First-principles data

DD-RSH-CAM predicts that antisite Te on the Zn sublattice (Te_Zn) in zinc telluride (P6₃mc) (2b site (1/3, 2/3, 0.75)) (remark: further charges may be stable) has a (2+/1+) double donor level above the valence band of 0.35 eV, a (2+/1+) double donor level below the conduction band of 2.46 eV, a (1+/0) donor level above the valence band of 0.63 eV, a (1+/0) donor level below the conduction band of 2.19 eV, a (0/2-) transition level above the valence band of 1.73 eV and a (0/2-) transition level below the conduction band of 1.08 eV.
r²SCAN with HSE06 band edges gives an interstitial Cu atom (Cuᵢ) in strontianite (strontium carbonate) (Pnma) (remark: further charges may be stable) a (2+/1+) double donor level above the valence band of 0.93 eV, a (2+/1+) double donor level below the conduction band of 5.52 eV, a (1+/1-) transition level above the valence band of 4.97 eV and a (1+/1-) transition level below the conduction band of 1.47 eV.
r²SCAN with HSE06 band edges predicts that a native P interstitial (Pᵢ) in SrAgP (P6₃/mmc) (remark: further charges may be stable) has a (0/1-) acceptor level above the valence band of 0.01 eV and a (0/1-) acceptor level below the conduction band of 0.88 eV.
PBE0 predicts that a Zn-site vacancy next to a Sn atom occupying a Zn lattice site (V_Zn–Sn_Zn) in wurtzite zinc(II) oxide (P6₃mc) has a (2+/1+) double donor level above the valence band of 0.44 eV and a (1+/0) donor level above the valence band of 0.85 eV.
HSE06 hybrid DFT predicts that B on C's site next to a vacancy of Si in 4H-SiC (P63mc) (remark: B_C–v_Si(-2) can rearrange into a lower defect; B_C–v_Si can rearrange into a lower defect) has a (2-/3-) triple acceptor level above the valence band of 2.64 eV and a (2-/3-) triple acceptor level below the conduction band of 0.50 eV.
r²SCAN with HSE06 band edges gives a Li atom occupying a Cd lattice site (Li_Cd) in CdAl₄As₄Se (R3m) (remark: further charges may be stable) a (0/1-) acceptor level above the valence band of 0.38 eV and a (0/1-) acceptor level below the conduction band of 1.86 eV.
HSE06 hybrid DFT predicts that Cr on Ga's site in La2GaN3 (C2/c) has a (0/1-) acceptor level above the valence band of 2.23 eV, a (0/1-) acceptor level below the conduction band of 0.40 eV, a (1-/2-) double acceptor level above the valence band of 2.32 eV and a (1-/2-) double acceptor level below the conduction band of 0.31 eV.
DD-RSH-CAM gives a K atom occupying a Ba lattice site (K_Ba) in Ba₃(BO₃)As (P6₃/mmc) (4f site at (1/3, 2/3, 0.6)) (remark: further charges may be stable) a (0/1-) acceptor level above the valence band of 0.36 eV and a (0/1-) acceptor level below the conduction band of 2.51 eV.